DFT results

Th3AuC in Cmcm, no. 63 by r2SCAN => unscreened Drude plasma energy 3.49 eV, smallest principal value of unscreened ħω_p 3.15 eV, lowest plasmon frequency 13.52 eV, Q_LSP (−ε′/ε″) at 633 nm 0.47, percentage of solar radiation absorbed by an opaque slab 36 %, visible light transmission (VLT) through a 10 nm film 24 %
Sr3Mg2Cu2As4 in P-3m1, no. 164, copper vacancy, optimal growth conditions for forming the defect by r2SCAN with HSE06 band edges => formation energy (E_F = E_g/2) -0.33 eV
LuAu3 in Pmmn, no. 59 by r2SCAN => interband ε_2 at 3 eV 7.4, interband ε_2 at 5 eV 6.9
Mn(PO4)F in P-1, no. 2 by r2SCAN+U => T_C 46 K, magnetic transition temperature (MFA) 67 K, θ_CW 67 K, spin-wave bandwidth 23 meV, spin-wave stiffness 32 meV Å², micromagnetic exchange stiffness 0.50 pJ/m
CuIrO2 in R-3m, no. 166 by r2SCAN+U => compression modulus 192 GPa
NaLa(SO4)2 in P-1 by r2SCAN => per-atom electron population of the occupied O(2p) states 4.8, mean energy of the filled oxygen 2p states measured from the valence band edge -2.77 eV
Ge7Si25 in P1 by r2SCAN (remark: signs depend on the cell's orientation) => piezoelectric matrix element e21 (stress-charge form) 0.00 C m⁻², piezoelectric matrix element e22 (stress-charge form) 0.00 C m⁻², piezoelectric matrix element e23 (stress-charge form) 0.00 C m⁻², piezoelectric matrix element e24 (stress-charge form) 0.00 C m⁻², piezoelectric matrix element e25 (stress-charge form) 0.00 C m⁻², piezoelectric matrix element e26 (stress-charge form) 0.00 C m⁻²
GdYBr6 in C2, no. 5 by r2SCAN+rVV10 => V_zz(Gd) 2.02 ×10²¹ V/m², gadolinium electric field gradient (EFG) asymmetry parameter 0.28, absolute value of eQV_zz/h at the gadolinium nucleus 62.0 MHz, highest nuclear quadrupole resonance frequency of gadolinium 31.4 MHz, V_zz(Y) 0.57 ×10²¹ V/m², yttrium electric field gradient (EFG) asymmetry parameter 0.13
Ca2RhPtN in P4/mmm, no. 123 by r2SCAN => mean atomic volume 18.3 Å3/atom
Ba3Au2As4 in C2/m, no. 12 by r2SCAN+rVV10 => ΔH_f -1.00 eV per atom
cubic SrVO3 in Pm-3m, no. 221 by r2SCAN => compression modulus 198 GPa
amorphous silicon boron oxynitride (Si0.8B0.2O1.178N0.481) by r2SCAN+rVV10 (remark: a learned potential made the glass) => optical dielectric constant 2.60, static dielectric constant ε_0 4.79
ordered WSe0.5Te1.5 in P2/m, no. 10, nanosheet, 2 monolayers by r2SCAN+rVV10 => ⟨d_NN⟩ 2.627 Å, geometric thickness (center to center of the outermost atoms) 10.57 Å, mean interlayer spacing ⟨d⟩ 6.929 Å
Ca11AlP9 in Iba2, no. 45 by HSE06 => calculated smallest direct band-gap energy E_g,dir 2.38 eV, calculated E_g (with SOC) 2.19 eV
LiPdRhO4 in Imma, no. 74 by r2SCAN shifted to the HSE06 gap => calculated optical absorption onset relative to E_g 0.20 eV, direct-transition absorption onset at α = 10 × 10⁴ cm⁻¹ 2.15 eV, coefficient of direct absorption for 589 nm light 6.0 per μm, limiting efficiency of a 0.5-micrometre-thick solar cell based on the direct absorption spectrum 23.8 %
Ba2NiPdZn6 in Fm-3m, no. 225 by r2SCAN => mean atomic volume 22.2 Å3/atom
CsMg4PAs2 in P4/mmm, no. 123 by r2SCAN => ΔH_f -0.83 eV per atom
(110) K2Te surface in Fm-3m, no. 225, top layer K2Te, then K2Te by r2SCAN+rVV10 => E_surf 0.29 J m-2
La5As4Se in Immm, no. 71 by r2SCAN+rVV10 => real relative permittivity (n² − k²) at 633 nm 9.7, imaginary part of the dielectric constant at a wavelength of 633 nm 7.4
P63/mmc Hf2S(10-12) on P21/c ZrO2(11-1) by r2SCAN+rVV10 => shortest nearest-neighbour distance across the interface 2.07 Å, interfacial dipole 0.170 eV
CdBeSe2 in Pna21, no. 33, nickel-on-cadmium substitution by HSE06 => acceptor level (0/-) above E_v 1.81 eV, acceptor level (0/-) below E_c 1.00 eV
CuInMo2O8 in C2/c, no. 15 by r2SCAN => C11 207 GPa, C12 87.2 GPa, C13 115 GPa, C22 162 GPa, C23 99.4 GPa, C33 270 GPa
Y2ScAg in Imm2, no. 44 by r2SCAN => V_zz(Sc) 3.54 ×10²¹ V/m², scandium electric field gradient (EFG) asymmetry parameter 0.02, absolute value of eQV_zz/h at the scandium nucleus 18.8 MHz, highest nuclear quadrupole resonance frequency of scandium 4.04 MHz, V_zz(Ag) -4.87 ×10²¹ V/m², silver electric field gradient (EFG) asymmetry parameter 0.16
RhVO4 in Cmmm, no. 65 by r2SCAN => unscreened Drude plasma energy 2.79 eV, smallest principal value of unscreened ħω_p 2.45 eV, lowest plasmon frequency 10.06 eV, percentage of solar radiation absorbed by an opaque slab 62 %, visible light transmission (VLT) through a 10 nm film 44 %, width of the hyperbolic region 0.00 eV
Sc2SiO5 in I41/amd, no. 141, hole-type charge carriers by r2SCAN + spin-orbit coupling => thermopower S with 1e+18 carriers/cm³ at 600 K 802 μV/K, thermopower S with 1e+19 carriers/cm³ at 600 K 604 μV/K, thermopower S with 1e+20 carriers/cm³ at 600 K 406 μV/K, thermopower S with 1e+21 carriers/cm³ at 600 K 215 μV/K
Cs3GeSe3 in C2/c, no. 15 by r2SCAN+rVV10 => V_zz(Ge) -3.01 ×10²¹ V/m², germanium electric field gradient (EFG) asymmetry parameter 0.47, absolute value of eQV_zz/h at the germanium nucleus 14.3 MHz, highest nuclear quadrupole resonance frequency of germanium 2.34 MHz
ZnSiAs2 in R3m, at 4.5 GPa by SCAN => mean density of states in a window of roughly ±0.2 eV centred on E_F 0.110 states/eV per atom
Sr2Pd4Bi3Sb in P-4m2, no. 115 by r2SCAN+rVV10 => strontium 4d density of states at the Fermi energy per eV per strontium atom 0.37, palladium 4d density of states at the Fermi energy per eV per palladium atom 0.28, bismuth 6s density of states at the Fermi energy per eV per bismuth atom 0.032, bismuth 6p density of states at the Fermi energy per eV per bismuth atom 0.56, antimony 5s density of states at the Fermi energy per eV per antimony atom 0.095, antimony 5p density of states at the Fermi energy per eV per antimony atom 0.29
Nb2RuPd in P4/mmm, no. 123 by r2SCAN => reflectivity for light of wavelength 450 nm 60 %, reflectivity for light of wavelength 550 nm 65 %, reflectivity for light of wavelength 633 nm 64 %, reflectivity for light of wavelength 650 nm 64 %
ScCoRuGe in F-43m, no. 216 by r2SCAN => real relative permittivity (n² − k²) at 633 nm 4.0, imaginary part of the dielectric constant at a wavelength of 633 nm 21
Mg4Sb2O9 in P-3c1, no. 165, hydrogen interstitial by DD-RSH-CAM (remark: further charges may be stable) => transition level (+/-) above E_v 5.76 eV, transition level (+/-) below E_c 0.90 eV
ZnInGaO4 in Cmcm, no. 63, lithium-on-zinc substitution, optimal growth conditions for forming the defect by r2SCAN with HSE06 band edges (remark: further charges may be stable) => formation energy (E_F = E_g/2) 1.13 eV